When Ti3PtSi4 in Pm is calculated with r2SCAN, the E_f is -0.6 eV atom⁻¹.
We ran r2SCAN+U on trigonal AgNiIrF6 (silver nickel iridium fluoride) in P-31c, no. 163 and found that its modulus of rigidity is 15.9 GPa, its Young's modulus (Y) is 43.6 GPa, its transverse contraction ratio is 0.37, its crystallographic density D_x is 6.15 g/cm^3, its bulk modulus (K) is 50.7 GPa and its universal elastic anisotropy index is 0.80.
When BiI3(0001)/LaSeF(0001) is calculated with r2SCAN+rVV10, the work of separation (WoS) is 0.202 J/m^2, the shortest interatomic distance across the interface is 3.22 angstrom and the interface dipole potential step ΔV is -0.123 eV.
We ran r2SCAN+U on monoclinic Bi2NiScO6 (bismuth nickel scandium oxide) in Pc, no. 7 and found that its E_above_hull is 85 meV per atom, its crystallographic density D_x is 8.24 g/cm^3 and its ΔH_f (incl. SOC) is -1.763 eV atom⁻¹.
We ran HSE06 + spin-orbit coupling on mobile electrons in orthorhombic ZnSe2O5 in Pbcn, no. 60 and found that its Seebeck coefficient at 600 K and a carrier concentration of 1e+18 cm⁻³ is -635 μV/K, its Seebeck coefficient at 600 K and a carrier concentration of 1e+19 cm⁻³ is -437 μV/K, its Seebeck coefficient at 600 K and a carrier concentration of 1e+20 cm⁻³ is -243 μV/K and its Seebeck coefficient at 600 K and a carrier concentration of 1e+21 cm⁻³ is -79 μV/K.
We ran r2SCAN on tetragonal Sr3O2 (strontium oxide) in P4/nmm, no. 129 and found that its E_f is -2.3 eV atom⁻¹.
We ran r2SCAN on a F–N defect pair (F_i–N_O) in monoclinic HfO2 (remark: N_O–F_i(0) can rearrange into a lower defect; N_O–F_i can rearrange into a lower defect; F_i can rearrange into a lower defect) and found that its pairing energy (N_O^+ + F_i^- ⇌ (N_O-F_i)^0, energy released on pairing) is 1.53 eV.
When cubic BiIrTe (bismuth iridium telluride) in P213, no. 198 is calculated with r2SCAN, the high-frequency edge of the phonon DOS is 192 cm-1, the ω_LO,max at Γ is 192 cm-1, the first moment of the normalized phonon density of states is 132 cm-1, the Debye characteristic temperature from the first moment of the phonon spectrum is 254 K, the largest phonon band gap is 0 cm-1 and the zero-point vibrational energy is 24.6 meV per atom.